We ran DFT-r2SCAN on cadmium diarsenide (I4₁22) and found that its volume of the unit cell is 305.4 Å³, its number of formula units Z is 4 and its volume per atom is 25.45 Å³.

We ran r2SCANh on In₄SeS₅ (Imma) and found that its cell volume (80 atoms) is 1933 Å³.

We ran PET-MAD-S 1.6 (machine-learned potential) on GaCu₂Y₂ (C2/c) and found that its cell volume (20 atoms) is 392.1 Å³.

We ran PET-OMAD-S (machine-learned potential) on CuAg₉ (P4/mmm) and found that its unit-cell volume is 160.9 Å³, its number of atoms in the cell is 10 and its volume per atom is 16.09 Å³.

When W₂TeMoO₁₂ (Pmmm) is calculated with DFT-PBEsol, the unit cell volume is 218.8 Å³, the number of atoms in the cell is 16 and the volume per atom is 13.68 Å³.

We ran r2SCAN-L on Rh (P63/mmc) and found that its unit cell volume (4 atoms) is 56.25 Å³.

When Li₄Rb₂PSb (Pmm2) is calculated with DFT-r2SCAN, the cell volume V (8 atoms) is 212.3 Å³.

When MoIr5 (Cmmm) is calculated with DFT-r2SCAN, the volume of the conventional unit cell is 172.4 Å³ and the number of atoms in the cell is 12.

When GaIn₄N₅ (Imm2) is calculated with DFT-r2SCAN, the volume of the unit cell (20 atoms) is 293.6 Å³.

When Rb3YCl6 (R-3) is calculated with HSE03, the unit cell volume (hexagonal axes) is 1090 Å³, the number of formula units Z is 3 and the volume per atom is 36.35 Å³.

When MgIr2Zn5 (Amm2) is calculated with DFT-r2SCAN, the volume of the conventional unit cell is 224.5 Å³, the number of formula units Z is 2 and the volume per atom is 14.03 Å³.

When AlGa₂NAs₂ (I-4m2) is calculated with DFT-PBEsol, the unit cell volume (Z = 2) is 220.9 Å³ and the volume per atom is 18.41 Å³.

When MgHfPt6 (P4/mmm) is calculated with DFT-r2SCAN, the unit cell volume is 124.8 Å³, the number of atoms in the cell is 8 and the volume per atom is 15.60 Å³.

We ran MACE-MPA-0 (machine-learned potential) on strontium hafnate (Cmcm) and found that its volume of the unit cell (Z = 8) is 557.1 Å³.

When B11 AgTi (P4/nmm) is calculated with PET-MAD (a learned potential that was trained on r2SCAN), at its own relaxed structure and not DFT's, the unit cell volume (Z = 2) is 68.92 Å³.

We ran PET-OMat-S (machine-learned potential) on Cd3ZnS2Se2 (Cmm2) and found that its unit cell volume is 421.3 Å³ and its number of atoms in the cell is 16.

When Heusler AlTiCo₂ (Fm-3m) is calculated with DFT-r2SCAN, the unit-cell volume is 197.1 Å³, the number of atoms in the cell is 16 and the volume per atom is 12.32 Å³.

When V₂Sc (P6/mmm) is calculated with DFT-HSE06, the cell volume V is 48.64 Å³, the number of atoms in the cell is 3 and the volume per atom is 16.21 Å³.

We ran DFT-r2SCAN on BaSr2RhO6 (P21/c) and found that its cell volume (Z = 2) is 310.4 Å³.

We ran PET-OMat-S (machine-learned potential) on PtCuCoTi (P4mm) and found that its unit cell volume is 54.16 Å³ and its number of formula units Z is 1.

When V₂TlO₅ (Pmmn) is calculated with DFT-r2SCAN, the volume of the unit cell (16 atoms) is 242.4 Å³ and the volume per atom is 15.15 Å³.

We ran SevenNet-l3i5 (machine-learned potential) on Ti₂Nd₂O₅Se (P4/mmm) and found that its unit-cell volume (Z = 1) is 145.2 Å³.

We ran DFT-PBEsol on Pd4NiCoSn2 (Pmmm) and found that its cell volume (8 atoms) is 117.3 Å³ and its volume per atom is 14.66 Å³.

When CoCrTe₂Br₂ (P-1) is calculated with rVV10, the volume of the unit cell (Z = 2) is 304.1 Å³.